Simulation summary

With r2SCAN+rVV10, we obtain for TlLaSiS4 in P2_1, No. 4 an electron effective mass m* of 1.00 m₀.
With DFT (r2SCAN), we obtain for ScHf3Al8 in R3m, No. 160 an absorptive part of the interband relative permittivity at 0.5 eV of 52, an absorptive part of the interband relative permittivity at 0.75 eV of 42, an absorptive part of the interband relative permittivity at 1 eV of 36, an absorptive part of the interband relative permittivity at 1.25 eV of 33, an absorptive part of the interband relative permittivity at 1.5 eV of 34 and an absorptive part of the interband relative permittivity at 2 eV of 35.
Calculations on Mg2NiRhSb2 in Ibam, No. 72 with DFT (r2SCAN) yield a DOS(E_F) of 0.55 per eV per atom.
Calculations on CsNpS3 in Pm-3m, No. 221 with hybrid DFT (HSE06) yield a theoretical energy gap for one spin direction of 3.42 eV.
With r2SCAN+rVV10 with HSE06 band edges, we obtain for a Sr(111)/ThO2(111) stack an electron barrier height of 1.02 eV.
With DFT (r2SCAN), we obtain for RbSb(SO4)F2 in Pna2_1, No. 33 an ε_inf of 2.66, an ε_ion of 8.43, a refractive index of 1.63, an optical anisotropy Δn of 0.099, an optical reflectivity at photon energies below E_g of 0.057 and an electronic polarizability of 12.3 Å³ per formula unit.
Calculations on Li5YS4 in Immm, No. 71 with r2SCAN shifted to the HSE06 gap yield a threshold energy for direct absorption of 1 per micrometer of 3.50 eV, a theoretical absorption edge offset above E_g of 0.10 eV, a threshold energy for direct absorption of 10 per micrometer of 4.29 eV, an absorption coefficient at 589 nm from direct transitions of 0.00 per μm and a photovoltaic efficiency limit of a 0.5 μm film from direct optical transitions of 1.2 %.
Calculations on Cu2NiTeO6 in I2_12_12_1, No. 24 with r2SCAN+U yield a maximum on-site magnetic moment of 1.68 μ_B, a saturation magnetic polarisation J_s of 0.11 T and an energy by which FM order is favored over the best competing order of -10 meV per magnetic atom.
Calculations on DySBr in Pmmn, No. 59 with r2SCAN+rVV10 (remark: without LO-TO splitting) yield a highest Γ-point phonon frequency of 311 cm⁻¹.
With DFT (r2SCAN), we obtain for Sr2Ir3Al9 in Cmcm, No. 63 an elastic constant C11 of 233 GPa, an elastic constant C12 of 79.0 GPa, an elastic constant C13 of 38.4 GPa, an elastic constant C22 of 235 GPa, an elastic constant C23 of 58.5 GPa and an elastic constant C33 of 192 GPa.
Calculations on SrSnSi in C2/m, No. 12 with DFT (r2SCAN) yield a ρλ product along the least favorable axis of 141 ×10⁻¹⁶ Ω m².
With time-dependent r2SCAN, we obtain for WRuP in Pnma a main EELS peak energy (TDDFT) of 26.0 eV.